{"formula": "Mg₄TiN₄", "sg": "P1̄", "xc": "HSE06", "computed band gap [eV]": 2.8}
{"formula": "C₂₈H₂₀Br₂HgN₈O₂", "sg": "P1̄", "case": "V_H center, 2i position, fractional coordinates 0.21, 0.16, 0.21", "xc": "r²SCAN+rVV10 with HSE06 band edges", "donor level (+/0) above E_v [eV]": 1.18, "donor level (+/0) below E_c [eV]": 1.32, "acceptor level (0/-) above E_v [eV]": 2.12, "acceptor level (0/-) below E_c [eV]": 0.38}
{"formula": "Zn₂HfO₄", "sg": "P4₁22", "xc": "HSE06", "computed band gap [eV]": 4.6}
{"formula": "K2Pd3Se4", "sg": "Fddd", "xc": "r²SCAN+rVV10 and r²SCAN", "electron Fröhlich coupling constant": 1.07, "electron polaron binding energy [meV]": 15, "m*_pol (electron) [m_e]": 0.81, "dimensionless Fröhlich hole–phonon coupling constant": 1.52, "hole polaron binding energy [meV]": 22}
{"formula": "hexagonal Y₅Ge₃(0001)/orthorhombic TiGe₂(001) stack", "xc": "r²SCAN+rVV10", "ideal work of separation [J/m²]": 2.64, "shortest interatomic distance across the interface [angstrom]": 2.45, "work function of the film minus that of the substrate [eV]": -1.68}
{"formula": "V₄MnNi₁₀", "sg": "Immm", "case": "double counting: fixed, bands: r2scan, kelvin: 600", "xc": "r²SCAN+DMFT at 600 K with a fixed double counting, paramagnetic", "computed paramagnetic-phase band gap from dynamical mean-field theory [eV]": 0.0, "DMFT persistent local moment [μB]": 1.74, "equal-time local moment from DMFT [μB]": 2.61}
{"formula": "non-crystalline titanium-oxygen (33.3 at.% Ti and 66.7 at.% O)", "case": "F_O center, mean across sites, Fermi energy at the valence band edge, with molecular F₂ and molecular O₂ as reference states", "xc": "r2SCAN", "remark": "the same calculation in HSE06 failed its lab check; a learned potential made the glass", "defect formation energy E_f in the +1 charge state [eV]": -3.23, "defect formation energy E_f in the 0 charge state [eV]": -0.36, "defect formation energy E_f in the -1 charge state [eV]": 2.53}
{"formula": "zinc blende GaAs", "case": "B_Ga-N_As pair", "xc": "HSE06", "μ_spin(q = 0) [μB]": 0}
{"formula": "Sc₆Pd₅Bi", "sg": "Immm", "xc": "r2SCAN", "occupation n_3d per Sc atom": 1.8, "Sc 3d-band center vs. E_F (occupied states) [eV]": -2.33, "occupation n_4d per Pd atom": 9.3, "Pd 4d-band center vs. E_F (occupied states) [eV]": -3.53, "occupation n_6s per Bi atom": 1.7, "Bi 6s-band center vs. E_F (occupied states) [eV]": -11.95}
{"formula": "Rb₃Ag₂PbCl₉", "sg": "P3̄m1", "xc": "r²SCAN+rVV10", "ΔH_f [eV per atom]": -1.5}
{"formula": "C₄H₇N₅O₂", "sg": "P2₁/c", "xc": "r²SCAN+rVV10 shifted to the HSE06 gap", "index of refraction at 589 nm for light polarized 25° from the c-axis": 1.47, "refractive index for 589 nm light polarised parallel to the b-axis": 1.81, "refractive index at 589 nm for light polarized at 25° to a": 1.90}
{"formula": "Rb₂CdO₂", "sg": "Ibam", "case": "in the Rb₂ZnO₂ lattice", "xc": "r2SCAN", "mean distance to the closest neighbouring atom [angstrom]": 2.401, "mean Cd-site bond distance (CN = 4) [angstrom]": 2.197}